Q: What does r2SCAN+rVV10 give for AgYTeS [R3̄m, no. 166]?
A: The shear modulus is 20.6 GPa, the Young's modulus of elasticity is 55.9 GPa, the Poisson ratio is 0.36, the calculated density is 5.83 g/cc, the bulk modulus is 65.5 GPa and the Ranganathan–Ostoja-Starzewski anisotropy index is 0.56.

Q: What does r2SCAN+rVV10 give for a sulvanite-type Cu₃VSe₄ (100)/tetragonal HfO₂ (001) stack?
A: The minimum distance across the interface d_min is 1.89 Å.

Q: What does DFT-r2SCAN give for ScCuBaSe₃ [Cmcm, no. 63]?
A: The ΔE_hull is 0.0 meV atom⁻¹, the E_coh is 4.66 eV/atom and the calculated density is 5.53 g/cc.

Q: What does DFT-HSE06 give for Ru5Ni [P-6m2] (at 20 GPa)?
A: The lowest q = 0 optical phonon frequency ν_opt (minus sign if imaginary) is 91.16 cm⁻¹.

Task: estimate the r2SCAN+U result for NiCs₃F₇ [P4/mbm, no. 127].
Answer: mean net atomic charge of Cs from Bader analysis 0.93 e, mean net atomic charge of Ni from Bader analysis 1.88 e and mean net atomic charge of F from Bader analysis -0.67 e

Q: What does r2SCAN+rVV10 give for K2SrPaSe4 [P2/m]?
A: The electron density-of-states effective mass is 6.3 m₀, the Nc at 300 K is 4e+20 per cm³, the energy difference from the first conduction band to the next with the same spin is 0.10 eV, the mh* (DOS) is 24 m₀, the effective density of states in the valence band at 300 K is 3e+21 per cm³ and the separation of the two highest valence bands in the VBM spin channel is 1.47 eV.

Q: What does DFT-r2SCAN give for PtAsP [P213]?
A: The frequency ω of the strongest infrared-active mode is 213 cm⁻¹, the absolute infrared intensity of the most intense band is 165 km/mol, the sum of infrared (IR) band intensities is 635 km/mol and the highest polar LO phonon frequency is 417 cm⁻¹.

Q: What does DFT-r2SCAN give for Zr5RhSb3 [P63/mcm]?
A: The interband ε2 at 0.5 eV is 54, the interband ε2 at 0.75 eV is 39, the interband ε2 at 1 eV is 31, the interband ε2 at 1.25 eV is 28, the interband ε2 at 1.5 eV is 27 and the interband ε2 at 2 eV is 22.

Task: estimate the r2SCAN+rVV10 result for C15H10N4O2 [P-1].
Answer: enthalpy of formation -0.09 eV/atom

Task: estimate the DFT-r2SCAN result for ZnAgF₃ [R3̄c, no. 167].
Answer: Ag-site Vzz 4.91 ×10²¹ V/m², EFG asymmetry parameter η at the Ag site 0.00, Zn-site Vzz 0.69 ×10²¹ V/m², EFG asymmetry parameter η at the Zn site 0.00, unsigned quadrupole coupling constant (QCC) of Zn 2.03 MHz and Zn NQR frequency ν_NQR (highest line) 0.608 MHz

Q: What does DFT-r2SCAN give for In₃Sc₁₂Y [P4/mmm, no. 123]?
A: The Y 4d PDOS at EF (states/eV/Y atom) is 1.02, the Sc 3d PDOS at EF (states/eV/Sc atom) is 0.74, the In 5s PDOS at EF (states/eV/In atom) is 0.008 and the In 5p PDOS at EF (states/eV/In atom) is 0.25.

Q: What does DFT-PBEsol give for the (110) surface of Ta3MnRu2 [P4/mmm] (8.6 Å film)?
A: The surface energy per unit area is 2.74 J/m2.

Q: What does DFT-r2SCAN give for Pt₃PdCa₂Si₄ [P4̄m2, no. 115]?
A: The density of states at the Fermi energy including spin-orbit interaction is 0.41 per eV per atom.

Task: estimate the DFT-r2SCAN result for AlNbY [P4/nmm, no. 129].
Answer: Y-site Vzz -3.74 ×10²¹ V/m², EFG asymmetry parameter η at the Y site 0.00, Nb-site Vzz -3.27 ×10²¹ V/m², EFG asymmetry parameter η at the Nb site 0.00, unsigned quadrupole coupling constant (QCC) of Nb 25.3 MHz and Nb NQR frequency ν_NQR (highest line) 4.22 MHz

Q: What does DFT-r2SCAN give for In₂Ag₄Ca₃ [C2/m, no. 12]?
A: The distance from calcium to the closest atom in its first coordination shell is 3.124 Å and the longest Ca–neighbour distance in the first coordination sphere is 3.808 Å.

Q: What does DFT-r2SCAN give for Au₂Ti₃C₂Sb [R3m, no. 160]?
A: The volume per atom is 15.0 Å3/atom.

Q: What does r2SCAN+U give for Bi2FeTiO6 [C2/c]?
A: The electron effective mass m* is 0.75 m₀.

Task: estimate the DFT-HSE06 result for Fe₆La₄O₁₅ [Cm, no. 8].
Answer: volume per atom 13.7 Å3/atom

Task: estimate the DFT-r2SCAN result for PdMgSc [Cmcm, no. 63].
Answer: free-carrier plasma frequency 4.50 eV, vF,rms 4.68 ×10⁵ m/s, interconnect figure of merit ρλ 12.7 ×10⁻¹⁶ Ω m², min. plasma freq. 4.05 eV, plasma frequency along the direction where it is highest 5.20 eV and ρ × λ (best axis) 10.7 ×10⁻¹⁶ Ω m²

Q: What does DFT-HSE06 give for Al₄Ga₃InN₈ [P3m1, no. 156] (+0.75% uniaxial strain along [0001])?
A: The calculated Eg (direct) is 2.541 eV, the directionally averaged hole effective mass (harmonic mean) is 0.799 m₀, the strain energy is 0.720 meV atom⁻¹ and the σ_uniaxial (tensile > 0) is 2.653 GPa.

Task: estimate the r2SCAN+rVV10 with HSE06 band edges result for a V_Se center in Cd₃Hg₂SeS₄ [I4̄m2, no. 119] (remark: further charges may be stable).
Answer: E(2+/0) - E_VBM 0.56 eV and E_CBM - E(2+/0) 0.48 eV

Q: What does DFT-r2SCAN give for K3AsO3S [R3c]?
A: The S-site Vzz is 18.5 ×10²¹ V/m², the EFG asymmetry parameter η at the S site is 0.00, the unsigned quadrupole coupling constant (QCC) of S is 31.0 MHz and the S NQR frequency ν_NQR (highest line) is 15.5 MHz.

Q: What does DFT-r2SCAN give for Pt₇Co [Fm3̄m, no. 225]?
A: The single-axis rms displacement u_rms (Co, 298 K) is 0.081 Å and the single-axis rms displacement u_rms (Pt, 298 K) is 0.068 Å.

Task: estimate the r2SCAN+SOC result for n-type carriers in AlInBaF₆ [P3m1, no. 156].
Answer: maximum PF/τ at 300 K 17 ×10¹⁰ W/(m K² s), maximum PF/τ at 600 K 41 ×10¹⁰ W/(m K² s) and maximum PF/τ at 900 K 55 ×10¹⁰ W/(m K² s)

Task: estimate the DFT-HSE06 result for SiO2 [Cm].
Answer: optical permittivity ε_opt 1.85, refractive index 1.36, optical anisotropy Δn 0.019, sub-bandgap reflectance 0.023 and electronic dipole polarizability 2.98 Å³ per formula unit
In experiments on SiO2 (amorphous), the electronic permittivity is 2.15 (high-frequency dielectric constant). In experiments on SiO2 (amorphous, vitreous silica), the refractive index is 1.45. In experiments on SiO2 (quartz (amethyst), P3121), the size of the birefringence is 0.009 (single crystal).

Task: estimate the DFT-r2SCAN result for Cu₂GeSeS₂ [Imm2, no. 44].
Answer: unsigned quadrupole coupling constant (QCC) of S 22.4 MHz and S NQR frequency ν_NQR (highest line) 11.2 MHz

Task: estimate the DFT-r2SCAN result for ZnRh₃Ni₄ [I4/mmm, no. 139].
Answer: enthalpy of formation -0.05 eV/atom

Task: estimate the r2SCAN+rVV10 result for Y8Sn3BiTe4 [R-3m].
Answer: nearest-neighbour Y–Sn distance 3.03 Å, nearest-neighbour Y–Bi distance 3.09 Å and nearest-neighbour Y–Te distance 3.13 Å

Q: What does r2SCAN+rVV10 give for Pa₂Na₂Te₅ [Cmce, no. 64]?
A: The average Bader volume of Na is 10.5 Å³, the average Bader volume of Pa is 22.4 Å³ and the average Bader volume of Te is 42.3 Å³.

Q: What does r2SCAN+U give for RbBaCrF6 [Imma]?
A: The ΔE_hull is 54 meV atom⁻¹ and the calculated density is 3.98 g/cc.

Q: What does DFT-r2SCAN give for chalcopyrite magnesium silicon phosphide?
A: The mean longitudinal optical phonon energy is 55 meV.

Task: estimate the DFT-r2SCAN result for SnAlSbO₆ [P3̄1c, no. 163].
Answer: rms thermal displacement of O atoms parallel to c at 298 K 0.068 Å and u_rms,⊥c(O, 298 K) 0.063 Å